Computed values

GGA-PBEsol predicts that tetragonal AuCuIn<sub>4</sub> [P4/mmm] has a cell volume of 130.8 Å³ and a number of atoms in the cell of 6.
PET-OMat-S (machine-learned potential) predicts that MnSn [P6/mmm] has a volume of the conventional unit cell (6 atoms) of 111.0 Å³ and a volume per atom of 18.49 Å³.
PET-OMat-S (machine-learned potential) gives PdPtSi2 [P21/m] a cell volume (Z = 2) of 121.7 Å³.
BEEF-vdW predicts that monoclinic RbAgZnS<sub>2</sub> [C2/c] has a unit-cell volume of 507.9 Å³ and a number of atoms in the cell of 20.
GGA-PBEsol gives tetragonal La<sub>2</sub>VAlO<sub>6</sub> [P4/mmm] a unit cell volume of 111.4 Å³, a number of atoms in the cell of 10 and a volume per atom of 11.14 Å³.
r²SCAN predicts that germanium has a volume of the unit cell (8 atoms) of 183.2 Å³.
GGA-PBEsol gives monoclinic FeCoPt<sub>2</sub>Ni<sub>3</sub> [P2/m] a unit cell volume (Z = 2) of 170.9 Å³.
PBEsol+D3(BJ) predicts that face-centered cubic magnesium has a unit cell volume (4 atoms) of 85.64 Å³.
r2SCAN+U gives triclinic VWO<sub>5</sub> [P-1] a cell volume of 180.5 Å³ and a number of formula units Z of 2.
PET-OMAD-S (machine-learned potential) predicts that Ge2BiIn3Se8 [C222] has a unit cell volume of 697.4 Å³ and a number of formula units Z of 2.
r²SCAN predicts that orthorhombic PrSiP<sub>3</sub> [Pna2<sub>1</sub>] has a unit cell volume (Z = 8) of 864.4 Å³.
HSE predicts that monoclinic NaLa<sub>2</sub>TaO<sub>6</sub> [P2<sub>1</sub>/c] has a unit cell volume (Z = 2) of 278.2 Å³.
GGA-PBEsol gives tetragonal Mg<sub>2</sub>Y<sub>2</sub>AgAu<sub>3</sub> [I4mm] a volume of the conventional unit cell (Z = 2) of 321.3 Å³.
HSE gives tetragonal Sr<sub>2</sub>LaO<sub>3</sub>F [P4/nmm] a conventional cell volume (Z = 2) of 271.0 Å³.
r2SCAN+rVV10 gives NpZrS4 [C2/m] a unit cell volume of 301.6 Å³ and a number of formula units Z of 2.
r²SCAN gives tetragonal niobium trialuminide [P4/mmm] a unit cell volume of 65.80 Å³ and a number of atoms in the cell of 4.